Calculated properties

At the Stillinger-Weber (force field) level, Cd$_{4}$ZnHgSe$_{5}$Te [#8] shows a conventional cell volume of 667.0 Å³, a number of atoms in the cell of 24 and a volume per atom of 27.79 Å³. At the r²SCAN+rVV10 level, GaGeCO$_{6}$ [#2] shows a conventional cell volume of 833.0 Å³ and a number of formula units Z of 8. At the r²SCAN+U level, Ni$_{2}$SiO$_{3}$(O$_{2}$) [#187] shows a conventional cell volume (8 atoms) of 74.48 Å³. According to r²SCAN+rVV10, RaHgTe$_{2}$ [#140] has a conventional cell volume of 640.6 Å³ and a number of atoms in the cell of 16.